Computed values

crystal & symmetry & case & functional & remark & result & measured \\
\hline
Ca$_{2}$O$_{5}$I & #5 & - & DFT-r2SCAN & without LO-TO splitting & maximum zone-center phonon frequency (no LO-TO splitting) 671 cm-1 & - \\
BaZn$_{2}$Al$_{4}$ & #65 & - & DFT-r2SCAN & - & volume per atom 20.4 Å³ per atom & - \\
NaCl-type scandium bismuthide & - & n-type carriers & HSE06+SOC & - & thermopower S with 1e+18 carriers/cm³ at room temperature -6 uV/K; thermopower S with 1e+19 carriers/cm³ at room temperature -6 uV/K; thermopower S with 1e+20 carriers/cm³ at room temperature -6 uV/K; thermopower S with 1e+21 carriers/cm³ at room temperature -5 uV/K & - \\
CrPd$_{5}$Cu$_{4}$ & #123 & - & DFT-r2SCAN & - & d ln μ/d ln V of the magnetic moment μ 0.64; inverse volume compressibility 165 GPa & - \\
Ba$_{2}$OsO$_{5}$ & #62 & - & DFT-r2SCAN & - & size of the spin moment per osmium atom with spin-orbit interaction included 0.65 μB & - \\
Ta$_{6}$W$_{5}$Nb & #71 & biaxially strained by -0.5% in the (001) plane & DFT-PBEsol & - & electronic DOS in a window of about ±0.4 eV centered on the Fermi energy 0.838 states/eV per atom; E(ε) − E(0) 0.868 meV per atom; average of the two in-plane principal stresses (tension taken as positive) -1.652 GPa & - \\
Cs$_{2}$SrCoF$_{6}$ & #225 & - & r2SCAN+U & - & electron band mass 42.00 m_0 & - \\
Tl$_{2}$CdRuO$_{6}$ & #146 & - & DFT-r2SCAN & - & volume per atom 13.1 Å³ per atom & - \\
Ce6Si4S17 & P-1 & - & DFT-r2SCAN & - & energy above the hull (EAH) 4 meV per atom; cohesive energy 5.16 eV per atom; density 3.86 g cm⁻³ & density 3.934 g/cm³ (triclinic, calculated from X-ray cell) \\
baddeleyite-type hafnium oxide & - & scandium replacing hafnium neighboring tantalum replacing hafnium & DFT-HSE06 & - & (0/+1) CTL above the VBM 0.36 eV; (0/+1) CTL below the CBM 5.32 eV; (-1/0) CTL above the VBM 4.79 eV; (-1/0) CTL below the CBM 0.90 eV; (-2/-1) CTL above the VBM 5.39 eV; (-2/-1) CTL below the CBM 0.30 eV & - \\
Ag3TaTe2Se2 & Cmm2 & at 300 K & r2SCAN+rVV10 & - & κ$_{L}$ 1.7 W/mK; isotopically pure lattice thermal conductivity 1.7 W/mK; κ$_{L}$ at 100 nm grain size 1.0 W/mK; lattice thermal diffusivity α$_{L}$ 1.3 mm²/s; volumetric heat capacity at constant volume 1.31 MJ/(m³ K); heat-capacity-weighted anharmonic phonon linewidth as a percentage of frequency 2.9 & - \\
Cu$_{2}$Ga$_{2}$SeS$_{3}$ & #5 & - & r2SCAN+SOC & The undoped crystal's own electrons and holes change the coefficient by 10 μV/K or more up to 10¹⁸ per cm³ at 900 K, and the second set's often at heavier doping and lower temperature too. Those values hang on the gap, and on giving electrons and holes the same relaxation time. r2SCAN usually makes a gap too narrow. HSE06 gives these bands a gap of 1.93 eV & σ/τ in the direction of maximum conductivity at zero doping and T = 600 K 0.00014 ×10¹⁸ per Ω m s; σ/τ in the direction of maximum conductivity at zero doping and T = 900 K 0.0088 ×10¹⁸ per Ω m s; undoped conductivity-to-relaxation-time ratio in the second most conductive principal direction at 600 K 0.00012 ×10¹⁸ per Ω m s; undoped conductivity-to-relaxation-time ratio in the second most conductive principal direction at 900 K 0.0083 ×10¹⁸ per Ω m s; undoped σ/τ along the least conducting axis at 600 K 0.00012 ×10¹⁸ per Ω m s; undoped σ/τ along the least conducting axis at 900 K 0.0078 ×10¹⁸ per Ω m s & - \\
FeSc2RuTe6 & Pm & - & r2SCAN+rVV10 & - & magnetic moment per atom 0.00 Bohr magnetons per atom & - \\
Mg$_{5}$Rh & #12 & - & DFT-r2SCAN & - & single-crystal elastic constant C46 -6.7 GPa & - \\
Ni5P & C2/m & - & DFT-r2SCAN & - & ω$_{p}$ 3.16 eV; root mean square (RMS) electron velocity on the Fermi surface 2.13 ×10⁵ m/s; electrical resistivity times electron MFP 11.7 ×10⁻¹⁶ Ω m²; plasma frequency along the direction where it is lowest 2.90 eV; largest intraband plasma frequency 3.35 eV; ρλ product along the best axis 10.5 ×10⁻¹⁶ Ω m² & - \\
RbKTi4(PO4)6 & R-3 & - & DFT-r2SCAN & - & electron density-of-states effective mass 12 m_0; effective density of states in the conduction band at room temperature 1.1e+21 cm⁻³; energy distance from the lowest conduction band to the next 0.00 eV; effective mass (holes) 4.8 m_0; valence band DOS mass 4.4 m_0; effective DOS N$_{v}$ (T = 300 K) 2.3e+20 cm⁻³ & - \\
Zr$_{2}$Pd$_{2}$Al & #15 & - & DFT-r2SCAN & - & average Bader charge of Zr 1.47 e; average Bader charge of Pd -1.66 e; average Bader charge of Al 0.38 e & - \\
C$_{2}$H$_{16}$N$_{2}$Na$_{4}$O$_{16}$P$_{4}$Zn & #2 & - & r2SCAN+rVV10 & - & computed direct band gap 5.45 eV & - \\
BaCu$_{3}$Al$_{2}$ & #63 & - & DFT-r2SCAN & - & absorptive part of the interband relative permittivity at 0.5 eV 81; absorptive part of the interband relative permittivity at 0.75 eV 49; absorptive part of the interband relative permittivity at 1 eV 35; absorptive part of the interband relative permittivity at 1.25 eV 26; absorptive part of the interband relative permittivity at 1.5 eV 18; absorptive part of the interband relative permittivity at 2 eV 18 & - \\
Gd$_{2}$ThSiO$_{4}$N$_{2}$ & #36 & - & r2SCAN+U ΔSCF, scaled to measurement & - & est. first 4f-to-5d transition energy of Ce(III) in absorption 2.43 eV & - \\
ZnV$_{4}$(PO$_{4}$)$_{6}$ & #2 & - & r2SCAN+U & - & maximum local magnetic moment 0.83 μB; μ$_{0M}$ 0.00 T; energy gain of the FM state over the most stable alternative spin configuration -5 meV per magnetic atom & - \\
VHfTaC$_{3}$ & #44 & - & DFT-r2SCAN & - & volume per atom 10.9 Å³ per atom & - \\
TaW$_{3}$O$_{12}$(NO$_{2}$) & #166 & - & r2SCAN+U & - & heat of formation -1.96 eV per atom & - \\
Zn3V2O8 & Cmce & (130) surface, ending in O (out of ZnO2) over O (out of VO), Zn, half a plane of O, V (out of VO), O, ZnO (out of ZnO2) and O, from the bulk band edges & DFT-r2SCAN & - & surface IP 8.28 eV & - \\
VInO3 & R-3 & - & PBEsol+DMFT & - & largest long-lived d-shell local moment in the paramagnetic state 1.946 μB; largest instantaneous d-shell magnetic moment 2.141 μB & - \\
LiBeBi & #186 & - & PET-OMAD-S+D3(BJ) (machine-learned potential) & - & heat of formation -0.12 eV per atom & - \\
Heusler Ir$_{2}$MnAl & #225 & - & DFT-r2SCAN & - & compression modulus 237 GPa & - \\
KLiP$_{2}$O$_{6}$ & #15 & - & r2SCAN shifted to the HSE06 gap & - & RI at 589 nm (along b) 1.51; RI at 589 nm (vibration direction 17° from a) 1.52; principal refractive index at 589 nm (axis inclined 16° to c) 1.53 & - \\
BaCuZn$_{2}$ & #160 & - & DFT-r2SCAN & - & compression modulus 48 GPa & - \\
Y2SiO5 & P21/c & Fe on Y's site, site 4e at 0.03 0.13 0.23 & r2SCAN with HSE06 band edges & - & E$_{ZPL}$ (hole capture, initial charge -1) 3.41 eV; relaxation energy for hole capture in charge state -1 1.08 eV; average phonon energy for hole capture in charge state -1 60 meV; S (Huang–Rhys, lower bound) for h⁺ capture at q = -1 18.0; classical nonradiative hole-trapping barrier (defect charge -1 before capture) 1.25 eV; vertical emission energy for radiative hole capture by the -1 state 2.33 eV & - \\
AgGaO(SeO$_{4}$) & #15 & - & r2SCAN+SOC & - & valence-band spin splitting 0.00 meV; coefficient α of the SOC-induced valence-band spin splitting 0.00 eV Å; energy separation of the spin-split conduction bands 0.00 meV; SOC-induced spin-splitting parameter α (conduction band) 0.00 eV Å & - \\
Cu$_{3}$VSSe$_{3}$ & #160 & - & PET-OMAD-S+D3(BJ) (machine-learned potential) & - & Voigt–Reuss–Hill shear modulus 24.25 GPa; polycrystalline Young's modulus (Hill) 62.17 GPa; C11 82.15 GPa; C12 31.53 GPa; C13 33.38 GPa; C33 67.49 GPa & - \\